Crystal & Space group & Method & Result \\
\hline
ZrMg$_{3}$O$_{5}$ & Cmcm & DFT-r2SCAN & unit cell volume (36 atoms) 359.6 Å³ \\
Cd$_{3}$F$_{2}$Br$_{2}$Cl$_{2}$ & Fmmm & DFT-PBEsol & unit cell volume 1010 Å³; number of atoms in the cell 36 \\
AlGaSe$_{2}$ & Pnma & DFT-PBEsol & volume of the conventional unit cell 372.3 Å³; number of formula units Z 4; volume per atom 23.27 Å³ \\
PtCoTi$_{2}$Si$_{2}$ & R3m & OFR2 & cell volume (hexagonal axes, 18 atoms) 281.7 Å³ \\
In$_2$GaAlTe$_4$ & C2 & DFT (LDA) & cell volume 492.5 Å³; number of atoms in the cell 16 \\
Rb3NbSeSTe2 & Cm, No. 8 & MS1 & unit cell volume (16 atoms) 660.7 Å³ \\
LiLa2Co6 & I41/amd & DFT-PBE & volume of the conventional unit cell 553.0 Å³; number of atoms in the cell 36 \\
SnSiI8 & P213 & r²SCAN+rVV10 & cell volume V 1736 Å³; number of formula units Z 4 \\
NbTaNa$_{2}$O$_{6}$ & R3m & DFT-PBE & volume of the unit cell (hexagonal axes) 379.7 Å³; number of formula units Z 3 \\
SnBr$_{2}$ & P6$_{3}$/m & r²SCAN+rVV10 & unit cell volume (Z = 6) 571.5 Å³ \\
Al$_{2}$B$_{5}$N$_{4}$As$_{3}$ & Imm2 & DFT-PBEsol & unit-cell volume 329.5 Å³; number of atoms in the cell 28 \\
Mg$_{2}$NBr & R-3m & r²SCAN+rVV10 & cell volume (hexagonal axes) 181.1 Å³; number of formula units Z 3 \\
NpTlNa$_{2}$Br$_{8}$ & P2/m & r²SCAN+rVV10 & unit cell volume (Z = 1) 393.6 Å³; volume per atom 32.80 Å³ \\
Sn & Imma & DFT-r2SCAN & conventional cell volume 110.4 Å³; number of atoms in the cell 4 \\
Y$_{2}$O$_{2}$Te & P-3m1 & DFT (LDA) & unit cell volume 90.07 Å³; number of atoms in the cell 5; volume per atom 18.01 Å³ \\
beta-SiC & - & DFT-HSE06 & volume of the conventional unit cell 82.24 Å³; number of formula units Z 4 \\